We ran r2SCAN + SOC on Ca3AsP (space group P21/c) (remark: The undoped crystal's own electrons and holes change the coefficient by 10 μV/K or more up to 10¹⁸ per cm³ at 900 K, and the second set's often at heavier doping and lower temperature too. Those values hang on the gap, and on giving electrons and holes the same relaxation time. r2SCAN usually makes a gap too narrow. HSE06 gives these bands a gap of 1.48 eV) and found that its undoped thermopower S at 600 K with relaxation time inversely proportional to the DOS is -343 μV K⁻¹.
When ordered CuIn0.5Al0.5SeS (space group C2) is calculated with r2SCAN + SOC (remark: The undoped crystal's own electrons and holes change the coefficient by 10 μV/K or more up to 10¹⁸ per cm³ at 900 K, and the second set's often at heavier doping and lower temperature too. Those values hang on the gap, and on giving electrons and holes the same relaxation time. r2SCAN usually makes a gap too narrow. HSE06 gives these bands a gap of 1.71 eV), the undoped thermopower S at 600 K with relaxation time inversely proportional to the DOS is -730 μV K⁻¹ and the undoped thermopower S at 900 K with relaxation time inversely proportional to the DOS is -463 μV K⁻¹.
When beta-K2Te2 (space group P63/mmc) is calculated with r2SCAN + SOC (remark: The undoped crystal's own electrons and holes change the coefficient by 10 μV/K or more up to 10¹⁹ per cm³ at 900 K, and the second set's often at heavier doping and lower temperature too. Those values hang on the gap, and on giving electrons and holes the same relaxation time. r2SCAN usually makes a gap too narrow. HSE06 gives these bands a gap of 1.19 eV), the undoped thermopower S at 600 K with relaxation time inversely proportional to the DOS is -384 μV K⁻¹ and the undoped thermopower S at 900 K with relaxation time inversely proportional to the DOS is -299 μV K⁻¹.
When Ni2In-type CaH2 (space group P63/mmc) is calculated with HSE06 + SOC, the undoped thermopower S at 900 K with relaxation time inversely proportional to the DOS is 721 μV K⁻¹.
We ran HSE06 + SOC on As4 Be1 Ge2 Zn1 (space group I-42m) and found that its undoped thermopower S at 300 K with relaxation time inversely proportional to the DOS is -347 μV K⁻¹, its undoped thermopower S at 600 K with relaxation time inversely proportional to the DOS is -306 μV K⁻¹ and its undoped thermopower S at 900 K with relaxation time inversely proportional to the DOS is -243 μV K⁻¹.
When Ge1 Pt1 Se3 (space group C2/m) is calculated with HSE06 + SOC, the undoped thermopower S at 900 K with relaxation time inversely proportional to the DOS is -635 μV K⁻¹.
We ran r2SCAN + SOC on Ag2 Be1 Si1 Te4 (space group I-4) and found that its undoped thermopower S at 600 K with relaxation time inversely proportional to the DOS is 112 μV K⁻¹ and its undoped thermopower S at 900 K with relaxation time inversely proportional to the DOS is 46 μV K⁻¹.
When As2 Ge5 Te8 (space group P-3m1) is calculated with HSE06 + SOC, the undoped thermopower S at 300 K with relaxation time inversely proportional to the DOS is 267 μV K⁻¹, the undoped thermopower S at 600 K with relaxation time inversely proportional to the DOS is 154 μV K⁻¹ and the undoped thermopower S at 900 K with relaxation time inversely proportional to the DOS is 102 μV K⁻¹.
We ran HSE06 + SOC on Ge3 Ir1 La1 (space group I4mm) and found that its undoped thermopower S at 300 K with relaxation time inversely proportional to the DOS is 1 μV K⁻¹, its undoped thermopower S at 600 K with relaxation time inversely proportional to the DOS is 3 μV K⁻¹ and its undoped thermopower S at 900 K with relaxation time inversely proportional to the DOS is 4 μV K⁻¹.
When CuAu-type In0.5Ga0.5P is calculated with r2SCAN + SOC, the undoped thermopower S at 900 K with relaxation time inversely proportional to the DOS is -716 μV K⁻¹.
We ran r2SCAN + SOC on cubic antiperovskite Ca3GeO (space group Pm-3m) (remark: The undoped crystal's own electrons and holes change the coefficient by 10 μV/K or more up to 10¹⁹ per cm³ at 600 K and up to 10¹⁹ at 900 K, and the second set's often at heavier doping and lower temperature too. Those values hang on the gap, and on giving electrons and holes the same relaxation time. r2SCAN usually makes a gap too narrow. HSE06 gives these bands a gap of 0.44 eV) and found that its undoped thermopower S at 300 K with relaxation time inversely proportional to the DOS is 90 μV K⁻¹, its undoped thermopower S at 600 K with relaxation time inversely proportional to the DOS is 59 μV K⁻¹ and its undoped thermopower S at 900 K with relaxation time inversely proportional to the DOS is 48 μV K⁻¹.
We ran r2SCAN + SOC on K1 Mo3 Se3 (space group P63/m) (remark: The undoped crystal's own electrons and holes change the coefficient by 10 μV/K or more up to 10²⁰ per cm³ at 300 K, up to 10²⁰ at 600 K and up to 10²⁰ at 900 K, and the second set's often at heavier doping and lower temperature too. Those values, of which some even have their sign reversed, hang on the overlap, and on giving electrons and holes the same relaxation time. r2SCAN can close a real gap. HSE06 gives these bands no gap) and found that its undoped thermopower S at 600 K with relaxation time inversely proportional to the DOS is -3 μV K⁻¹ and its undoped thermopower S at 900 K with relaxation time inversely proportional to the DOS is 1 μV K⁻¹.
When Cu2 S3 Se1 Si1 Zn1 (space group Cm) is calculated with r2SCAN + SOC, the undoped thermopower S at 900 K with relaxation time inversely proportional to the DOS is -781 μV K⁻¹.
We ran r2SCAN + SOC on La4 O4 Se4 Ti1 (space group C2/m) (remark: The undoped crystal's own electrons and holes change the coefficient by 10 μV/K or more up to 10¹⁸ per cm³ at 600 K and up to 10¹⁹ at 900 K, and the second set's often at heavier doping and lower temperature too. Those values, of which some even have their sign reversed, hang on the gap, and on giving electrons and holes the same relaxation time. r2SCAN usually makes a gap too narrow. HSE06 gives these bands a gap of 1.42 eV) and found that its undoped thermopower S at 600 K with relaxation time inversely proportional to the DOS is -491 μV K⁻¹ and its undoped thermopower S at 900 K with relaxation time inversely proportional to the DOS is -421 μV K⁻¹.
We ran r2SCAN + SOC on F1 Sb3 Sr5 (space group I4/mcm) (remark: The undoped crystal's own electrons and holes change the coefficient by 10 μV/K or more up to 10¹⁸ per cm³ at 900 K, and the second set's often at heavier doping and lower temperature too. Those values hang on the gap, and on giving electrons and holes the same relaxation time. r2SCAN usually makes a gap too narrow. HSE06 gives these bands a gap of 0.99 eV) and found that its undoped thermopower S at 600 K with relaxation time inversely proportional to the DOS is 471 μV K⁻¹ and its undoped thermopower S at 900 K with relaxation time inversely proportional to the DOS is 297 μV K⁻¹.
When Bi1 In1 Pd2 Zr2 (space group I-42d) is calculated with r2SCAN + SOC (remark: The undoped crystal's own electrons and holes change the coefficient by 10 μV/K or more up to 10¹⁹ per cm³ at 600 K and up to 10²⁰ at 900 K, and the second set's often at heavier doping and lower temperature too. Those values, of which some even have their sign reversed, hang on the gap, and on giving electrons and holes the same relaxation time. HSE06 gives these bands a gap of 0.56 eV), the undoped thermopower S at 300 K with relaxation time inversely proportional to the DOS is -333 μV K⁻¹, the undoped thermopower S at 600 K with relaxation time inversely proportional to the DOS is -232 μV K⁻¹ and the undoped thermopower S at 900 K with relaxation time inversely proportional to the DOS is -197 μV K⁻¹.
We ran r2SCAN + SOC on CaTiS3 (space group Pnma) (remark: The undoped crystal's own electrons and holes change the coefficient by 10 μV/K or more up to 10¹⁸ per cm³ at 600 K and up to 10¹⁹ at 900 K, and the second set's often at heavier doping and lower temperature too. Those values, of which some even have their sign reversed, hang on the gap, and on giving electrons and holes the same relaxation time. r2SCAN usually makes a gap too narrow. HSE06 gives these bands a gap of 1.00 eV) and found that its undoped thermopower S at 300 K with relaxation time inversely proportional to the DOS is 775 μV K⁻¹, its undoped thermopower S at 600 K with relaxation time inversely proportional to the DOS is 359 μV K⁻¹ and its undoped thermopower S at 900 K with relaxation time inversely proportional to the DOS is 199 μV K⁻¹.
When B1 Co1 Mo1 (space group Pnma) is calculated with r2SCAN + SOC (remark: The undoped crystal's own electrons and holes change the coefficient by 10 μV/K or more up to 10²¹ per cm³ at 300 K, up to 10²¹ at 600 K and up to 10²¹ at 900 K, and the second set's often at heavier doping and lower temperature too. Those values hang on the overlap, and on giving electrons and holes the same relaxation time. r2SCAN can close a real gap. HSE06 gives these bands no gap), the undoped thermopower S at 300 K with relaxation time inversely proportional to the DOS is 7 μV K⁻¹, the undoped thermopower S at 600 K with relaxation time inversely proportional to the DOS is 4 μV K⁻¹ and the undoped thermopower S at 900 K with relaxation time inversely proportional to the DOS is -1 μV K⁻¹.
We ran HSE06 + SOC on SrMg2Sb2 (space group P-3m1) and found that its undoped thermopower S at 600 K with relaxation time inversely proportional to the DOS is 272 μV K⁻¹ and its undoped thermopower S at 900 K with relaxation time inversely proportional to the DOS is 141 μV K⁻¹.
We ran HSE06 + SOC on In1 Sb1 Te3 (space group R3m) and found that its undoped thermopower S at 300 K with relaxation time inversely proportional to the DOS is 69 μV K⁻¹, its undoped thermopower S at 600 K with relaxation time inversely proportional to the DOS is 76 μV K⁻¹ and its undoped thermopower S at 900 K with relaxation time inversely proportional to the DOS is 53 μV K⁻¹.
When O3 W1 (space group Pbcm) is calculated with r2SCAN + SOC, the undoped thermopower S at 900 K with relaxation time inversely proportional to the DOS is -883 μV K⁻¹.
We ran r2SCAN + SOC on O6 Pd1 Pt2 Zn1 (space group Cmmm) (remark: The undoped crystal's own electrons and holes change the coefficient by 10 μV/K or more up to 10¹⁹ per cm³ at 900 K, and the second set's often at heavier doping and lower temperature too. Those values hang on the gap, and on giving electrons and holes the same relaxation time. r2SCAN usually makes a gap too narrow. HSE06 gives these bands a gap of 2.18 eV) and found that its undoped thermopower S at 600 K with relaxation time inversely proportional to the DOS is 584 μV K⁻¹ and its undoped thermopower S at 900 K with relaxation time inversely proportional to the DOS is 454 μV K⁻¹.
We ran HSE06 + SOC on ordered Bi2Te1.5S1.5 (space group R3m) and found that its undoped thermopower S at 600 K with relaxation time inversely proportional to the DOS is -47 μV K⁻¹ and its undoped thermopower S at 900 K with relaxation time inversely proportional to the DOS is -71 μV K⁻¹.
We ran HSE06 + SOC on Na2AuBi (space group Cmcm) and found that its undoped thermopower S at 300 K with relaxation time inversely proportional to the DOS is -155 μV K⁻¹, its undoped thermopower S at 600 K with relaxation time inversely proportional to the DOS is -161 μV K⁻¹ and its undoped thermopower S at 900 K with relaxation time inversely proportional to the DOS is -152 μV K⁻¹.